compound & space group & case & functional & remark & defect formation energy at mid-gap [eV] \\
\hline
Na₂KP₃O₉ & P1̄, no. 2 & Naᵢ, under the most favorable growth conditions for the defect & r2SCAN with HSE06 band edges & - & 0.90 \\
Nb₂Ba₂O₇ & Cmc2₁, no. 36 & N_O, 4a site, fractional coordinates 0, 0.15, 0.98, growth limit where the defect forms most readily & r2SCAN with HSE06 band edges & - & 2.28 \\
Ag2InGaO4 & P-3m1 & interstitial H, in equilibrium with the phases into which the crystal would decompose & r2SCAN with HSE06 band edges & - & 1.09 \\
delafossite InAgO₂ & R3̄m, no. 166 & N_O, reservoirs: phases into which the host would decompose & r2SCAN with HSE06 band edges & further charges may be stable & 5.07 \\
Ga₃AgAs₂Se₂ & P4̄m2, no. 115 & Hᵢ, under the most favorable growth conditions for the defect & r2SCAN with HSE06 band edges & further charges may be stable & 1.49 \\
AlK₃As₂ & P1̄, no. 2 & Al_As, 2i site at (0.3, 0.66, 0.81), under the growth conditions most favorable for the defect & r2SCAN+rVV10 with HSE06 band edges & - & 1.41 \\
RhSF & P3m1, no. 156 & Br_S, under the most favorable growth conditions for the defect & r2SCAN+rVV10 with HSE06 band edges & - & 1.37 \\
6H-SiC & P6₃mc, no. 186 & Ti_Si, 2b site at fractional coordinates 1/3, 2/3, 0.83, optimal growth conditions for forming this defect & r2SCAN with HSE06 band edges & - & 2.26 \\